Calculated properties

We ran r2SCAN+rVV10 on tetragonal Hf₄NiAl in I422, tetragonal and found that its formation energy is -0.26 eV per atom.
We ran r2SCAN on monoclinic Sc₂Mo₃Si₄ in P2₁/c, monoclinic and found that its formation energy is -0.73 eV per atom.